| Compound | Symmetry | Method | Remark | Result |
|---|---|---|---|---|
| GaInO₃ | #161 | DFT (PBE) | - | cell volume (hexagonal axes, Z = 6) 348.6 Å³ |
| BaPdZn₂ | #166 | DFT-LDA | - | cell volume (hexagonal axes, 12 atoms) 269.1 Å³ |
| Hf₃MgN₄ | #221 | r2SCAN meta-GGA | - | cell volume 90.27 Å³; number of atoms in the cell 8 |
| C₂₁N | #2 | r²SCAN+rVV10 | - | cell volume (44 atoms) 379.7 Å³ |
| Zr2NiAg | Fm-3m | OFR2 | - | cell volume (Z = 4) 286.3 Å³ |
| MoO(PO4) | Cc | r²SCAN+U | - | cell volume 346.9 Å³; number of formula units Z 4 |
| GaGeO3 | P-31m | r2SCAN meta-GGA | - | cell volume 124.3 Å³; number of formula units Z 2; volume per atom 12.43 Å³ |
| Mg₂O₃Zn | #187 | MACE-MPA-0 (machine-learned potential) | - | cell volume (Z = 2) 137.3 Å³ |
| MoP | #187 | BLYP | - | cell volume (2 atoms) 30.63 Å³; volume per atom 15.32 Å³ |
| HfLiOsSb | #216 | r2SCAN meta-GGA | - | cell volume (Z = 4) 263.7 Å³ |
| PtS₂SnTe₂ | #10 | DFT-LDA | doubtful: it relaxed to a cell whose proportions differ from the given one's by over 8% | cell volume 141.1 Å³; number of atoms in the cell 6 |
| NiTi₂V₃ | #166 | HSE06 hybrid DFT | - | cell volume (hexagonal axes) 250.0 Å³; number of atoms in the cell 18 |
| CdI2-type I₂Mg | - | B3LYP | it relaxed far from the starting structure | cell volume (3 atoms) 177.4 Å³ |
| Ga₆Pd₇Zr₄ | #229 | r2SCAN meta-GGA | - | cell volume 564.7 Å³; number of formula units Z 2 |
| Mg₄RuZn₃ | #123 | r2SCAN meta-GGA | - | cell volume (Z = 1) 133.5 Å³ |
| Ni₃Zn₉Zr | #12 | r2SCAN meta-GGA | - | cell volume 352.6 Å³; number of atoms in the cell 26 |
| MgYZn2In | F222 | DFT (PBEsol) | - | cell volume 406.6 Å³; number of atoms in the cell 20 |
| Pd₇Se₂ | #14 | r2SCAN meta-GGA | - | cell volume (18 atoms) 284.6 Å³ |
| As₆TiY₅ | #12 | r2SCAN meta-GGA | - | cell volume (24 atoms) 559.0 Å³; volume per atom 23.29 Å³ |
| Co₂Fe₃Ni₃ | #115 | PET-OMat-S (machine-learned potential) | - | cell volume 89.42 Å³; number of formula units Z 1; volume per atom 11.18 Å³ |
| GdKNaNbO₅ | #129 | r2SCAN meta-GGA | - | cell volume 263.2 Å³; number of formula units Z 2 |
| BaCa2Pb3S6 | C2/m | r2SCAN meta-GGA | - | cell volume 640.6 Å³; number of formula units Z 2 |
| GeSi2N4 | P21/m | GFN1-xTB (tight binding) | - | cell volume 165.7 Å³; number of formula units Z 2 |
| S₂Ti | #164 | DFT-LDA | - | cell volume 51.79 Å³; number of formula units Z 1 |